Computed values

CaYSn2 (space group Pmc21) | r2SCAN | plasma energy: 3.11 eV | rms band velocity at the Fermi level: 4.02 ×10⁵ m/s | bulk resistivity × electron mean free path: 22.0 ×10⁻¹⁶ Ω m² | lowest free-carrier plasma energy: 2.11 eV | Drude plasma energy (maximum over directions): 4.44 eV | figure of merit ρλ along the optimal transport axis: 11.3 ×10⁻¹⁶ Ω m²
half-Heusler URhSb | r2SCAN | plasma energy: 0.53 eV | rms band velocity at the Fermi level: 1.25 ×10⁵ m/s | bulk resistivity × electron mean free path: 339 ×10⁻¹⁶ Ω m²
CuTa2Te4 (space group Pm) | r2SCAN | plasma energy: 2.25 eV | rms band velocity at the Fermi level: 3.41 ×10⁵ m/s | bulk resistivity × electron mean free path: 35.9 ×10⁻¹⁶ Ω m² | lowest free-carrier plasma energy: 1.53 eV | Drude plasma energy (maximum over directions): 3.15 eV | figure of merit ρλ along the optimal transport axis: 19.9 ×10⁻¹⁶ Ω m²
YInSn2 (space group I4/mmm) | r2SCAN | plasma energy: 5.58 eV | rms band velocity at the Fermi level: 8.99 ×10⁵ m/s | bulk resistivity × electron mean free path: 15.2 ×10⁻¹⁶ Ω m² | lowest free-carrier plasma energy: 4.90 eV | Drude plasma energy (maximum over directions): 5.89 eV | figure of merit ρλ along the optimal transport axis: 14.4 ×10⁻¹⁶ Ω m²
SrCaIrZn (space group R3m) | r2SCAN+rVV10 | plasma energy: 4.01 eV | rms band velocity at the Fermi level: 4.77 ×10⁵ m/s | bulk resistivity × electron mean free path: 16.0 ×10⁻¹⁶ Ω m² | lowest free-carrier plasma energy: 4.00 eV | Drude plasma energy (maximum over directions): 4.02 eV | figure of merit ρλ along the optimal transport axis: 15.4 ×10⁻¹⁶ Ω m²
VMn4Co10Si5 (space group R-3m) | r2SCAN | plasma energy: 3.00 eV | rms band velocity at the Fermi level: 3.86 ×10⁵ m/s | bulk resistivity × electron mean free path: 22.3 ×10⁻¹⁶ Ω m² | lowest free-carrier plasma energy: 1.86 eV | Drude plasma energy (maximum over directions): 3.43 eV | figure of merit ρλ along the optimal transport axis: 17.3 ×10⁻¹⁶ Ω m²
YRh2Zn3 (space group Cmcm) | r2SCAN | plasma energy: 4.27 eV | rms band velocity at the Fermi level: 5.31 ×10⁵ m/s | bulk resistivity × electron mean free path: 15.6 ×10⁻¹⁶ Ω m² | lowest free-carrier plasma energy: 3.04 eV | Drude plasma energy (maximum over directions): 4.82 eV | figure of merit ρλ along the optimal transport axis: 12.7 ×10⁻¹⁶ Ω m²
CaNiAgGe2 (space group I-4m2) | r2SCAN | plasma energy: 5.10 eV | rms band velocity at the Fermi level: 5.76 ×10⁵ m/s | bulk resistivity × electron mean free path: 11.8 ×10⁻¹⁶ Ω m² | lowest free-carrier plasma energy: 4.74 eV | Drude plasma energy (maximum over directions): 5.76 eV | figure of merit ρλ along the optimal transport axis: 10.2 ×10⁻¹⁶ Ω m²
NbVMnNi9 (space group R3m) | r2SCAN | plasma energy: 1.99 eV | rms band velocity at the Fermi level: 2.01 ×10⁵ m/s | bulk resistivity × electron mean free path: 37.9 ×10⁻¹⁶ Ω m² | lowest free-carrier plasma energy: 1.57 eV | Drude plasma energy (maximum over directions): 2.17 eV | figure of merit ρλ along the optimal transport axis: 32.7 ×10⁻¹⁶ Ω m²
RaPt2O6 (space group P-31m) | r2SCAN | plasma energy: 0.53 eV | rms band velocity at the Fermi level: 1.72 ×10⁵ m/s | bulk resistivity × electron mean free path: 338 ×10⁻¹⁶ Ω m² | lowest free-carrier plasma energy: 0.06 eV | Drude plasma energy (maximum over directions): 0.64 eV | figure of merit ρλ along the optimal transport axis: 227 ×10⁻¹⁶ Ω m²
Cr2Pd3Pt3 (space group Pmmm) | r2SCAN | plasma energy: 4.75 eV | rms band velocity at the Fermi level: 3.18 ×10⁵ m/s | bulk resistivity × electron mean free path: 7.75 ×10⁻¹⁶ Ω m² | lowest free-carrier plasma energy: 4.52 eV | Drude plasma energy (maximum over directions): 4.90 eV | figure of merit ρλ along the optimal transport axis: 7.27 ×10⁻¹⁶ Ω m²
NbSn3 (space group Imm2) | r2SCAN | plasma energy: 4.61 eV | rms band velocity at the Fermi level: 6.96 ×10⁵ m/s | bulk resistivity × electron mean free path: 17.0 ×10⁻¹⁶ Ω m² | lowest free-carrier plasma energy: 3.38 eV | Drude plasma energy (maximum over directions): 5.31 eV | figure of merit ρλ along the optimal transport axis: 10.9 ×10⁻¹⁶ Ω m²